First-principles data

| Crystal | Symmetry | Method | Unit-cell volume (8 atoms) [Å³] |
|---|---|---|---|
| trigonal As2 Cs3 K2 Rb1 | P3m1, no. 156 | GGA-PBEsol | 335.0 |